Computed values

[r²SCAN+rVV10] C14H16Ag2F6N6O8S2 in C2/m: max. phonon frequency = 3679 1/cm, highest zone-center longitudinal optical phonon frequency = 3674 1/cm
[r²SCAN+rVV10] BaMg5Sb4 in P-3m1: max. phonon frequency = 289 1/cm, highest zone-center longitudinal optical phonon frequency = 258 1/cm, mean phonon frequency = 147 1/cm, Debye temperature from the mean lattice vibrational frequency = 283 K, largest gap in the vibrational density of states (VDOS) = 0 1/cm, zero-point vibrational energy (ZPVE) = 27.4 meV per atom
[r²SCAN+rVV10] Ca3BiTe in Cmce: max. phonon frequency = 234 1/cm, mean phonon frequency = 122 1/cm, Debye temperature from the mean lattice vibrational frequency = 235 K, largest gap in the vibrational density of states (VDOS) = 11 1/cm, zero-point vibrational energy (ZPVE) = 22.7 meV per atom, specific heat at constant volume at 298 K = 0.264 kJ/(kg K)
[r²SCAN+U] AgNi(SO4)2 in P-1: max. phonon frequency = 1237 1/cm, highest zone-center longitudinal optical phonon frequency = 1235 1/cm, mean phonon frequency = 475 1/cm, Debye temperature from the mean lattice vibrational frequency = 912 K, largest gap in the vibrational density of states (VDOS) = 239 1/cm, zero-point vibrational energy (ZPVE) = 88.4 meV per atom
[r²SCAN] Cu₂In₂S₆Si in Cc: max. phonon frequency = 591 1/cm, highest zone-center longitudinal optical phonon frequency = 587 1/cm, mean phonon frequency = 213 1/cm, Debye temperature from the mean lattice vibrational frequency = 410 K, largest gap in the vibrational density of states (VDOS) = 92 1/cm, zero-point vibrational energy (ZPVE) = 39.7 meV per atom
[r²SCAN] La2ScInO6 in P21/c: max. phonon frequency = 643 1/cm, mean phonon frequency = 298 1/cm, Debye temperature from the mean lattice vibrational frequency = 571 K, largest gap in the vibrational density of states (VDOS) = 62 1/cm, zero-point vibrational energy (ZPVE) = 55.3 meV per atom, specific heat at constant volume at 298 K = 0.385 kJ/(kg K)
[r²SCAN] NaO₉P₃Sr in P1̄: max. phonon frequency = 1335 1/cm, highest zone-center longitudinal optical phonon frequency = 1334 1/cm, mean phonon frequency = 496 1/cm, Debye temperature from the mean lattice vibrational frequency = 951 K, largest gap in the vibrational density of states (VDOS) = 95 1/cm, zero-point vibrational energy (ZPVE) = 92.2 meV per atom
[r²SCAN] Na3B3O5(OH)2 in Pnma: max. phonon frequency = 3421 1/cm, highest zone-center longitudinal optical phonon frequency = 3421 1/cm, mean phonon frequency = 691 1/cm, Debye temperature from the mean lattice vibrational frequency = 1327 K, largest gap in the vibrational density of states (VDOS) = 1764 1/cm, zero-point vibrational energy (ZPVE) = 128.6 meV per atom
[r²SCAN] scheelite-type silver pertechnetate: max. phonon frequency = 921 1/cm, highest zone-center longitudinal optical phonon frequency = 918 1/cm, mean phonon frequency = 344 1/cm, Debye temperature from the mean lattice vibrational frequency = 659 K, largest gap in the vibrational density of states (VDOS) = 442 1/cm, zero-point vibrational energy (ZPVE) = 63.9 meV per atom
[r²SCAN] CuSc₅Se₈ in F4̄3m: max. phonon frequency = 308 1/cm, highest zone-center longitudinal optical phonon frequency = 308 1/cm, mean phonon frequency = 160 1/cm, Debye temperature from the mean lattice vibrational frequency = 306 K, largest gap in the vibrational density of states (VDOS) = 11 1/cm, zero-point vibrational energy (ZPVE) = 29.7 meV per atom
[r²SCAN] margarosanite (Ca₂O₉PbSi₃): max. phonon frequency = 1075 1/cm, highest zone-center longitudinal optical phonon frequency = 1072 1/cm, mean phonon frequency = 442 1/cm, Debye temperature from the mean lattice vibrational frequency = 849 K, largest gap in the vibrational density of states (VDOS) = 100 1/cm, zero-point vibrational energy (ZPVE) = 82.3 meV per atom
[r²SCAN+rVV10] C₂H₈CaO₆P₂ in C2/c: max. phonon frequency = 3144 1/cm, mean phonon frequency = 973 1/cm, Debye temperature from the mean lattice vibrational frequency = 1867 K, largest gap in the vibrational density of states (VDOS) = 1484 1/cm, zero-point vibrational energy (ZPVE) = 181.0 meV per atom, specific heat at constant volume at 298 K = 0.979 kJ/(kg K)
[r²SCAN] NaO3 in Imm2: max. phonon frequency = 1101 1/cm, mean phonon frequency = 347 1/cm, Debye temperature from the mean lattice vibrational frequency = 666 K, largest gap in the vibrational density of states (VDOS) = 373 1/cm, zero-point vibrational energy (ZPVE) = 64.6 meV per atom, specific heat at constant volume at 298 K = 1.09 kJ/(kg K)
[r²SCAN+rVV10] LaGaSe2 in Cm: max. phonon frequency = 245 1/cm, highest zone-center longitudinal optical phonon frequency = 241 1/cm, mean phonon frequency = 129 1/cm, Debye temperature from the mean lattice vibrational frequency = 248 K, largest gap in the vibrational density of states (VDOS) = 25 1/cm, zero-point vibrational energy (ZPVE) = 24.1 meV per atom
[r²SCAN] F₇Sc₂Tl in Cmmm: max. phonon frequency = 607 1/cm, highest zone-center longitudinal optical phonon frequency = 605 1/cm, mean phonon frequency = 258 1/cm, Debye temperature from the mean lattice vibrational frequency = 494 K, largest gap in the vibrational density of states (VDOS) = 0 1/cm, zero-point vibrational energy (ZPVE) = 47.9 meV per atom
[r²SCAN+rVV10] MgIn2Te4 in I-4: max. phonon frequency = 272 1/cm, highest zone-center longitudinal optical phonon frequency = 272 1/cm, mean phonon frequency = 122 1/cm, Debye temperature from the mean lattice vibrational frequency = 233 K, largest gap in the vibrational density of states (VDOS) = 55 1/cm, zero-point vibrational energy (ZPVE) = 22.6 meV per atom